DFT results

Calculations on NiCu (P-6m2) with DFT-PBEsol (remark: doubtful) yield a total magnetic moment of 0.12 μB per formula unit.